DFT results

Crystal; Symmetry; Case; Functional; Energy relative to the unstrained cell [meV/atom]; Mean in-plane stress, positive in tension [GPa]
ordered AlP₀.₅As₀.₅; P-4m2, no. 115; +3% biaxial strain in the (001) plane; RPBE; 13.68; 3.141
TaKO₃; Pm-3m, no. 221; -1% biaxial strain in the (001) plane; PET-OMAD-S+D3(BJ) (machine-learned potential); 4.033; -5.317
ordered Sn₀.₅Ge₀.₂₅Si₀.₂₅; R3m, no. 160; +1.2% biaxial strain in the (0001) plane; GFN1-xTB (tight binding); 2.616; 1.179
ordered AlP₀.₅Sb₀.₅; R3m, no. 160; +1% biaxial strain in the (0001) plane; PET-OMat-S (machine-learned potential); 1.967; 1.249